{"compound": "W2Pt4Ni3", "space_group": "C2/m", "system": "(100) surface, 8.1 Å film", "method": "PBEsol+DMFT", "Sommerfeld constant [mJ/(mol K²)]": 25.164}